| crystal | space group | theory | direct-transition absorption onset at α = 1 × 10⁴ cm⁻¹ [eV] | theoretical absorption onset energy minus bandgap [eV] | direct-transition absorption onset at α = 10 × 10⁴ cm⁻¹ [eV] | direct contribution to the absorption coefficient at 589 nm [per μm] | ideal solar cell efficiency for a 0.5 μm thick absorber with direct absorption only [%] |
|---|---|---|---|---|---|---|---|
| Ca(BF4)2 | C2/m | r2SCAN+rVV10 shifted to the HSE06 gap | 11.05 | 0.12 | 11.33 | 0.00 | 0.0 |